First-principles data

Compound & Space group & Functional & Result \\
\hline
HgK$_{2}$HCl$_{5}$ & Cmc2$_{1}$ & r2SCAN+rVV10 & principal component of the electric field gradient at the hydrogen site 1.09 ×10²¹ V/m²; H-site field-gradient asymmetry parameter 0.04; H quadrupolar coupling constant C$_{Q}$ (absolute value) 0.076 MHz; frequency of the uppermost H NQR line 0.057 MHz \\
peretaite (CaSb$_{4}$O$_{4}$(SO$_{4}$)$_{2}$(OH)$_{2}$·2H$_{2}$O) & - & r2SCAN+rVV10 & principal component of the electric field gradient at the calcium site -0.79 ×10²¹ V/m²; Ca-site field-gradient asymmetry parameter 0.68; Ca quadrupolar coupling constant C$_{Q}$ (absolute value) 0.781 MHz; frequency of the uppermost Ca NQR line 0.159 MHz; principal component of the electric field gradient at the sulfur site 0.65 ×10²¹ V/m²; S-site field-gradient asymmetry parameter 0.32 \\
Ga$_{5}$In$_{3}$O$_{12}$ & Ia$\bar{3}$d & DFT-r2SCAN & principal component of the electric field gradient at the indium site 5.76 ×10²¹ V/m²; In-site field-gradient asymmetry parameter 0.94; In quadrupolar coupling constant C$_{Q}$ (absolute value) 108 MHz; frequency of the uppermost In NQR line 16.6 MHz; principal component of the electric field gradient at the oxygen site 3.32 ×10²¹ V/m²; O-site field-gradient asymmetry parameter 0.20 \\
Mn$_{2}$Sr$_{3}$O$_{5}$Cl$_{2}$ & I4/mmm & r2SCAN+U & principal component of the electric field gradient at the manganese site 3.98 ×10²¹ V/m²; Mn-site field-gradient asymmetry parameter 0.00; Mn quadrupolar coupling constant C$_{Q}$ (absolute value) 31.7 MHz; frequency of the uppermost Mn NQR line 9.52 MHz; principal component of the electric field gradient at the chlorine site 1.36 ×10²¹ V/m²; Cl-site field-gradient asymmetry parameter 0.00 \\
PuRb$_{2}$CsF$_{6}$ & P2$_{1}$/c & r2SCAN+U & principal component of the electric field gradient at the cesium site -10.1 ×10²¹ V/m²; Cs-site field-gradient asymmetry parameter 0.17; Cs quadrupolar coupling constant C$_{Q}$ (absolute value) 0.840 MHz; frequency of the uppermost Cs NQR line 0.179 MHz; principal component of the electric field gradient at the rubidium site -3.85 ×10²¹ V/m²; Rb-site field-gradient asymmetry parameter 0.96 \\
Ga$_{12}$Rh$_{6}$Sr & R$\bar{3}$m & DFT-r2SCAN & principal component of the electric field gradient at the strontium site -0.45 ×10²¹ V/m²; Sr-site field-gradient asymmetry parameter 0.00; Sr quadrupolar coupling constant C$_{Q}$ (absolute value) 3.31 MHz; frequency of the uppermost Sr NQR line 0.552 MHz; principal component of the electric field gradient at the rhodium site -2.62 ×10²¹ V/m²; Rh-site field-gradient asymmetry parameter 0.89 \\
Mo$_{3}$K$_{2}$O$_{10}$ & C2/c & DFT-r2SCAN & principal component of the electric field gradient at the potassium site -1.52 ×10²¹ V/m²; K-site field-gradient asymmetry parameter 0.91; K quadrupolar coupling constant C$_{Q}$ (absolute value) 2.22 MHz; frequency of the uppermost K NQR line 1.25 MHz \\
olivine NiLiAsO$_{4}$ & - & r2SCAN+U & principal component of the electric field gradient at the lithium site -0.094 ×10²¹ V/m²; Li-site field-gradient asymmetry parameter 0.94; Li quadrupolar coupling constant C$_{Q}$ (absolute value) 0.091 MHz; frequency of the uppermost Li NQR line 0.052 MHz; principal component of the electric field gradient at the nickel site -1.47 ×10²¹ V/m²; Ni-site field-gradient asymmetry parameter 0.26 \\
MgCuLiS$_{2}$ & Pccm & DFT-r2SCAN & principal component of the electric field gradient at the lithium site 0.044 ×10²¹ V/m²; Li-site field-gradient asymmetry parameter 0.77; Li quadrupolar coupling constant C$_{Q}$ (absolute value) 0.042 MHz; frequency of the uppermost Li NQR line 0.023 MHz; principal component of the electric field gradient at the copper site -12.6 ×10²¹ V/m²; Cu-site field-gradient asymmetry parameter 0.26 \\
ZnPd$_{2}$Mg$_{5}$ & Pbam & DFT-r2SCAN & principal component of the electric field gradient at the zinc site -1.39 ×10²¹ V/m²; Zn-site field-gradient asymmetry parameter 0.90; Zn quadrupolar coupling constant C$_{Q}$ (absolute value) 4.10 MHz; frequency of the uppermost Zn NQR line 1.10 MHz \\
PuYNaCl$_{6}$ & P$\bar{3}$1c & r2SCAN+U & principal component of the electric field gradient at the sodium site 0.101 ×10²¹ V/m²; Na-site field-gradient asymmetry parameter 0.00; Na quadrupolar coupling constant C$_{Q}$ (absolute value) 0.254 MHz; frequency of the uppermost Na NQR line 0.127 MHz; principal component of the electric field gradient at the yttrium site 0.64 ×10²¹ V/m²; Y-site field-gradient asymmetry parameter 0.00 \\
In$_{4}$AgMg$_{5}$ & P4/mmm & DFT-r2SCAN & principal component of the electric field gradient at the silver site 2.80 ×10²¹ V/m²; Ag-site field-gradient asymmetry parameter 0.00 \\
LaPdGa & P-62m & DFT-r2SCAN & principal component of the electric field gradient at the lanthanum site 12.0 ×10²¹ V/m²; La-site field-gradient asymmetry parameter 0.51; La quadrupolar coupling constant C$_{Q}$ (absolute value) 59.8 MHz; frequency of the uppermost La NQR line 12.5 MHz; principal component of the electric field gradient at the gallium site -4.06 ×10²¹ V/m²; Ga-site field-gradient asymmetry parameter 0.07 \\
RhGaMgO$_{4}$ & Imma & DFT-r2SCAN & principal component of the electric field gradient at the magnesium site 0.87 ×10²¹ V/m²; Mg-site field-gradient asymmetry parameter 0.43; Mg quadrupolar coupling constant C$_{Q}$ (absolute value) 4.18 MHz; frequency of the uppermost Mg NQR line 1.21 MHz; principal component of the electric field gradient at the gallium site -3.76 ×10²¹ V/m²; Ga-site field-gradient asymmetry parameter 0.37 \\
GaZn$_{2}$CoLa & P4/mmm & DFT-r2SCAN & principal component of the electric field gradient at the gallium site -13.9 ×10²¹ V/m²; Ga-site field-gradient asymmetry parameter 0.00; Ga quadrupolar coupling constant C$_{Q}$ (absolute value) 57.4 MHz; frequency of the uppermost Ga NQR line 28.7 MHz \\
ZnCu$_{3}$Ge & R$\bar{3}$m & DFT-r2SCAN & principal component of the electric field gradient at the copper site -1.84 ×10²¹ V/m²; Cu-site field-gradient asymmetry parameter 0.57; Cu quadrupolar coupling constant C$_{Q}$ (absolute value) 9.78 MHz; frequency of the uppermost Cu NQR line 5.15 MHz; principal component of the electric field gradient at the zinc site 5.96 ×10²¹ V/m²; Zn-site field-gradient asymmetry parameter 0.00 \\
Pd5GeBi & P4/mmm & DFT-r2SCAN & principal component of the electric field gradient at the germanium site -0.27 ×10²¹ V/m²; Ge-site field-gradient asymmetry parameter 0.00; Ge quadrupolar coupling constant C$_{Q}$ (absolute value) 1.28 MHz; frequency of the uppermost Ge NQR line 0.214 MHz; principal component of the electric field gradient at the bismuth site 9.42 ×10²¹ V/m²; Bi-site field-gradient asymmetry parameter 0.00 \\
In$_{4}$K & I4/mmm & DFT-r2SCAN & principal component of the electric field gradient at the potassium site 0.44 ×10²¹ V/m²; K-site field-gradient asymmetry parameter 0.00; K quadrupolar coupling constant C$_{Q}$ (absolute value) 0.636 MHz; frequency of the uppermost K NQR line 0.318 MHz \\
MnNb$_{3}$ & Cmcm & DFT-r2SCAN & principal component of the electric field gradient at the manganese site -0.67 ×10²¹ V/m²; Mn-site field-gradient asymmetry parameter 0.62; Mn quadrupolar coupling constant C$_{Q}$ (absolute value) 5.35 MHz; frequency of the uppermost Mn NQR line 1.51 MHz \\
Fe$_{2}$Ta$_{2}$Y & I4/mmm & DFT-r2SCAN & principal component of the electric field gradient at the yttrium site 3.14 ×10²¹ V/m²; Y-site field-gradient asymmetry parameter 0.00; principal component of the electric field gradient at the tantalum site 23.7 ×10²¹ V/m²; Ta-site field-gradient asymmetry parameter 0.00; Ta quadrupolar coupling constant C$_{Q}$ (absolute value) 1814 MHz; frequency of the uppermost Ta NQR line 389 MHz \\
CuAgRb$_{2}$Cl$_{4}$ & Fddd & r2SCAN+rVV10 & principal component of the electric field gradient at the copper site 1.85 ×10²¹ V/m²; Cu-site field-gradient asymmetry parameter 0.34; Cu quadrupolar coupling constant C$_{Q}$ (absolute value) 9.86 MHz; frequency of the uppermost Cu NQR line 5.02 MHz; principal component of the electric field gradient at the chlorine site 6.99 ×10²¹ V/m²; Cl-site field-gradient asymmetry parameter 0.89 \\
NiNaP$_{3}$O$_{9}$ & R3 & r2SCAN+U & principal component of the electric field gradient at the sodium site -0.72 ×10²¹ V/m²; Na-site field-gradient asymmetry parameter 0.00; Na quadrupolar coupling constant C$_{Q}$ (absolute value) 1.80 MHz; frequency of the uppermost Na NQR line 0.901 MHz; principal component of the electric field gradient at the nickel site 0.114 ×10²¹ V/m²; Ni-site field-gradient asymmetry parameter 0.00 \\
NaK$_{2}$As & P6$_{3}$/mmc & r2SCAN+rVV10 & principal component of the electric field gradient at the potassium site -0.84 ×10²¹ V/m²; K-site field-gradient asymmetry parameter 0.00; K quadrupolar coupling constant C$_{Q}$ (absolute value) 1.23 MHz; frequency of the uppermost K NQR line 0.615 MHz; principal component of the electric field gradient at the sodium site 1.99 ×10²¹ V/m²; Na-site field-gradient asymmetry parameter 0.00 \\
ZnPtNi$_{2}$Sc$_{4}$ & R$\bar{3}$m & DFT-r2SCAN & principal component of the electric field gradient at the nickel site 0.09 ×10²¹ V/m²; Ni-site field-gradient asymmetry parameter 0.00; Ni quadrupolar coupling constant C$_{Q}$ (absolute value) 0.372 MHz; frequency of the uppermost Ni NQR line 0.186 MHz; principal component of the electric field gradient at the zinc site -0.69 ×10²¹ V/m²; Zn-site field-gradient asymmetry parameter 0.00 \\